Calculated properties

| compound | space group | method | remark | result |
|---|---|---|---|---|
| Ta2B | I4/mcm, no. 140 | PBEsol | - | volume of the unit cell 160.7 Å³; number of atoms in the cell 12 |
| CsTlSnF6 | P3m1 | PBEsol | - | volume of the unit cell 170.1 Å³; number of formula units Z 1 |
| HfSnI8 | P2, no. 3 | PET-MAD-S 1.6+D3(BJ) (machine-learned potential) | - | volume of the unit cell (Z = 1) 398.9 Å³ |
| Cs2BaPbCl6 | P4/mmm, no. 123 | PET-OMAD-S (machine-learned potential) | - | volume of the unit cell 387.0 Å³; number of atoms in the cell 10 |
| T′-La2PdO4 | I4/mmm, no. 139 | PET-OMat-S (machine-learned potential) | - | volume of the unit cell (14 atoms) 211.5 Å³ |
| DyLuS3 | R3, no. 146 | r2SCAN | - | volume of the unit cell (hexagonal axes, Z = 6) 766.5 Å³; volume per atom 25.55 Å³ |
| HgMn2UO6 | R3, no. 146 | r²SCAN+U+rVV10 | - | volume of the unit cell (hexagonal axes, Z = 3) 394.8 Å³; volume per atom 13.16 Å³ |
| Nb3VO8 | Cmmm | SevenNet-0 (machine-learned potential) | not the ground state | volume of the unit cell (24 atoms) 291.6 Å³ |
| Li2PbTeO6 | Pnn2, no. 34 | r²SCAN+rVV10 | - | volume of the unit cell (20 atoms) 227.8 Å³ |
| hexagonal Ni2In | P63/mmc, no. 194 | r2SCAN | - | volume of the unit cell (Z = 2) 81.89 Å³ |
| cubic SrF2 | Fm-3m, no. 225 | PBEsol | - | volume of the unit cell 190.8 Å³; number of formula units Z 4 |
| Sn2GeSi2 | Imm2, no. 44 | PET-OMAD-S (machine-learned potential) | - | volume of the unit cell (20 atoms) 516.7 Å³; volume per atom 25.83 Å³ |
| IrRhPt4Al8 | P2/m, no. 10 | PBEsol | - | volume of the unit cell (14 atoms) 210.6 Å³ |
| SnSiGe2 | P-4m2, no. 115 | PET-OMat-S (machine-learned potential) | - | volume of the unit cell 102.8 Å³; number of formula units Z 1 |
| MoNAs | Cmc21, no. 36 | HISS | - | volume of the unit cell 146.5 Å³; number of atoms in the cell 12 |
| ZrSiSe | P4/nmm | PET-OMAD-S (machine-learned potential) | - | volume of the unit cell 107.7 Å³; number of formula units Z 2; volume per atom 17.95 Å³ |
| Ba3Zr2O7 | I4/mmm | MACE-MPA-0 (machine-learned potential) | - | volume of the unit cell (Z = 2) 400.9 Å³ |
| beta-GaS | - | r²SCAN+rVV10 | - | volume of the unit cell 172.7 Å³; number of formula units Z 4 |
| Sr2NH | P-3m1, no. 164 | HSE06 | - | volume of the unit cell 78.81 Å³; number of atoms in the cell 4 |
| Sc3Zn3O | Fd-3m, no. 227 | r2SCAN | - | volume of the unit cell 1709 Å³; number of atoms in the cell 112 |
| CdGa4As4Se | R3m, no. 160 | PET-OMAD-S (machine-learned potential) | - | volume of the unit cell (hexagonal axes) 710.5 Å³; number of formula units Z 3 |
| AgMgCdInTe4 | I-4, no. 82 | r²SCAN+rVV10 | - | volume of the unit cell (Z = 2) 539.5 Å³ |
| RbCuMoS4 | I-4, no. 82 | r2SCAN | - | volume of the unit cell 361.5 Å³; number of formula units Z 2; volume per atom 25.82 Å³ |
| LiRuBr4 | I-4, no. 82 | HSE06 | - | volume of the unit cell (12 atoms) 412.6 Å³ |